Calculated properties

Task: estimate the r²SCAN result for Sr₂Pd₄Ge₃Si (P4̄m2, no. 115).
Answer: unscreened intraband plasma energy 5.13 eV, minimum Drude plasma frequency over polarization directions 3.32 eV, lowest-energy plasmon 12.71 eV, quasi-static Q_LSPR (−ε1/ε2) at 633 nm 1.1, solar energy absorption of an opaque layer 31 % and luminous transmittance of a 10 nm thick film 44 %